Calculated properties

We ran PET-OMat-S (machine-learned potential) on ordered Al0.5Ga0.5P (P-4m2) and found that its conventional cell volume (4 atoms) is 83.53 Å³.

We ran PET-MAD-S 1.6 (machine-learned potential) on Ga2N4ScY (P3m1) and found that its conventional cell volume is 110.3 Å³, its number of atoms in the cell is 8 and its volume per atom is 13.78 Å³.

We ran r2SCAN+D3(BJ) on HfTi4Te10 (P-3m1) and found that its conventional cell volume is 414.8 Å³ and its number of formula units Z is 1.

When O5Ru4 (Cmcm) is calculated with PET-OMat-S (machine-learned potential), the conventional cell volume is 383.5 Å³ and the number of formula units Z is 4.

When Hg3Pb2Te5 (I-4m2) is calculated with r2SCAN, the conventional cell volume is 807.0 Å³ and the number of atoms in the cell is 20.

We ran r2SCAN on GdNiO3 (R-3c) (remark: doubtful: the cells may be in different spin or electronic states, so their differences needn't come from the stated change) and found that its conventional cell volume (hexagonal axes, Z = 6) is 318.3 Å³ and its volume per atom is 10.61 Å³.

We ran WC on AlIn2N3 (C2/m) and found that its conventional cell volume is 277.0 Å³ and its number of formula units Z is 4.

We ran HSE06 on Cs2AgCuBr6 (I4/mmm) and found that its conventional cell volume is 683.0 Å³ and its number of formula units Z is 2.